First-principles data

compound	symmetry	theory	remark	M_tot per f.u. [Bohr magnetons]
NpPd2Si2	I4/mmm	AM05	not the ground state	3.65
HoCu2Si2	I4/mmm	HISS	other calculations of this phase find no net moment	4.02
WO3	P2_12_12_1	r²SCAN	-	0.00
YbScAs	I4/mmm	r²SCAN+rVV10	the magnetic order is undecided	0.70
Mn3(PO4)2	P2_1/c	r²SCAN+U	-	0.00
GaAlO3	R32	r²SCAN	-	0.00
FeRhPdAl	Pmmm	GGA-PBEsol	not the ground state	3.36
Mg2MnTe3	Cc	r²SCAN+rVV10	-	0.00
Pt15Al4B	P4mm	r²SCAN	-	0.00
MnCN2	P6_3/mmc	r²SCAN	-	0.00
KAuCd3	I4mm	r²SCAN	-	0.00
CuFeSeTe	Pmm2	GGA-PBEsol	other calculations of this phase find no net moment	3.10